| crystal | space group | functional | result |
|---|---|---|---|
| Pt2NiAl3 | R3m | r2SCAN+rVV10 | average DOS within approximately ±0.4 eV of the Fermi level 0.468 states/eV per atom |
| ZnCu3O4 | Pm-3m | vdW-DF-C09 | average DOS within approximately ±0.4 eV of the Fermi level 0.537 states/eV per atom; G_VRH 60.30 GPa; polycrystalline Young's modulus (Hill) 164.5 GPa; highest phonon frequency at q = 0 for the cell used in the calculation 490.5 cm-1; Hill-averaged Poisson ratio 0.364; longitudinal sound velocity vl (polycrystalline) 6.285 km s⁻¹ |